Sr$_3$Mg$_5$Zn$_6$ (Immm, no. 71) was studied in r²SCAN (remark: metallic, and in good metals electrons carry most of the heat), where its bulk over shear modulus equals 1.54, its longitudinal sound speed equals 4.27 km/s, its transverse sound speed equals 2.52 km/s, its mean sound speed equals 2.79 km/s, its Debye temperature equals 289 K and its minimum lattice thermal conductivity equals 0.63 W/(m K).
Within r2SCAN+rVV10, Ga2Te2Se (Imm2) is found to have a bulk over shear modulus of 1.56, a longitudinal sound speed of 3.26 km/s, a transverse sound speed of 1.92 km/s, a mean sound speed of 2.13 km/s, a Debye temperature of 205 K and a minimum lattice thermal conductivity of 0.42 W/(m K).
Within r²SCAN, CuSc$_4$N$_3$ (P6$_3$/mmc, no. 194) (remark: metallic, and in good metals electrons carry most of the heat) is found to have a bulk over shear modulus of 1.62, a longitudinal sound speed of 7.72 km/s, a transverse sound speed of 4.49 km/s, a mean sound speed of 4.98 km/s, a Debye temperature of 630 K and a minimum lattice thermal conductivity of 1.7 W/(m K).
cadmium aluminum selenide (CdAl$_2$Se$_4$) (Fd-3m, no. 227) was studied in r²SCAN, where its bulk over shear modulus equals 2.48, its longitudinal sound speed equals 4.69 km/s, its transverse sound speed equals 2.40 km/s, its mean sound speed equals 2.69 km/s, its Debye temperature equals 282 K and its minimum lattice thermal conductivity equals 0.65 W/(m K).